| Crystal | Symmetry | Theory | Variation of the optical absorption onset with polarisation [eV] | High-frequency dielectric constant ε_∞ in the independent-particle approximation | Theoretical maximum solar cell efficiency for a film 500 nm thick [%] | Linear absorption coefficient at a wavelength of 589 nm [per μm] |
|---|---|---|---|---|---|---|
| Th3N4 | R-3m | r2SCAN with independent particles and HSE06's gap | 0.06 | 7.38 | 3.2 | 0.00 |